First-principles data

With HSE, we obtain for I$\bar{4}$2d CdSnP$_2$(101) grown on I$\bar{4}$2d AgInS$_2$(101), coincidence cell 2 (remark: this method missed its lab check) an E$_v$(CdSnP$_2$) - E$_v$(AgInS$_2$) of 0.45 eV and an E$_c$(CdSnP$_2$) - E$_c$(AgInS$_2$) of 0.20 eV.